First-principles data

G0W0 with spin-orbit coupling predicts that beta-TaON (space group P21/c) has a calculated band-gap energy of 3.05 eV. When it is measured, the band gap is 2.5 eV.

r²SCAN predicts that ScPdAuGa (space group F-43m) has a ratio of absorption cross-section to particle volume for a small sphere suspended in water at wavelengths of 400 to 700 nm of 26 μm²/μm³ and a ratio of absorption cross-section to particle volume for a small sphere suspended in water at wavelengths of 700 to 1350 nm of 4.3 μm²/μm³.

r2SCAN+rVV10 predicts that non-crystalline Si0.74H0.26 (ρ = 2.162 g/cm³) (remark: a learned potential made the glass) has a modulus of elasticity in tension of 91.0 GPa, a mean number of nearest neighbours of 4.00, a mean nearest-neighbour bond distance of 2.334 Å, a formation energy of 0.208 eV per atom and a pressure P of 2.9 GPa.

r²SCAN gives BaCdPF (space group P4/nmm) (temperature: 300, carriers: electrons, doping: 19) an effective polar-mode energy E_po of 32 meV and an AMSET input longitudinal modulus of 90 GPa.

r2SCAN+U gives Ruddlesden-Popper Sr4Fe3O10 a N_4d(E_F) of Sr in states/(eV·Sr atom) of 0.004, a N_3d(E_F) of Fe in states/(eV·Fe atom) of 0.13 and a N_2p(E_F) of O in states/(eV·O atom) of 0.13.

r²SCAN gives Y2PdPt3Ga4 (space group P-4m2) a ratio of absorption cross-section to particle volume for a small sphere suspended in water at wavelengths of 400 to 700 nm of 24 μm²/μm³ and a ratio of absorption cross-section to particle volume for a small sphere suspended in water at wavelengths of 700 to 1350 nm of 4.9 μm²/μm³.

r2SCAN+rVV10 gives C14H20N2O2S (space group P21) a nearest-neighbour H–N distance of 1.02 Å, a nearest-neighbour C–H distance of 1.08 Å, a d_NN(C–C) of 1.38 Å and a nearest-neighbour O–S distance of 1.44 Å.

PET-OMat-S (machine-learned potential) gives Lu2RhNi3 (space group R-3m) a formation enthalpy of -0.60 eV per atom.

r²SCAN gives BaSi2P2 (space group P42mc) (for T = 600 K) a phononic part of the thermal conductivity for heat flow along the crystallographic a axis of 1.6 W/m·K, a phonon thermal conductivity along b of 1.6 W/m·K and a phonon thermal conductivity parallel to c of 1.7 W/m·K.

HSE06 predicts that Sb_i in ordered Ga0.75Al0.25Sb (space group P-43m) has a (+1/0) level relative to the valence band maximum of 0.59 eV, a donor ionization energy (+1/0) of 0.47 eV, an acceptor ionization energy (0/-1) of 0.73 eV and a (0/-1) level's depth below the conduction band minimum of 0.34 eV.

r²SCAN gives the IrW/ZrO2 interface (remark: a learned potential made the glass; this method failed a lab check: effective work function on HfO₂) an effective work function of 4.33 eV.

r²SCAN gives Sc2SiTe (space group R-3m) a V/N of 23.2 Å³ per atom.